Calculated properties

| formula | space group | method | electronic dielectric constant | ε$_{ionic}$ | RI | linear birefringence | reflectance R (hν < E$_{g}$) | optical polarizability [Å³ per formula unit] |
|---|---|---|---|---|---|---|---|---|
| Bi2MgTiO6 | R3 | r²SCAN | 5.77 | 34.9 | 2.40 | 0.108 | 0.170 | 18.5 |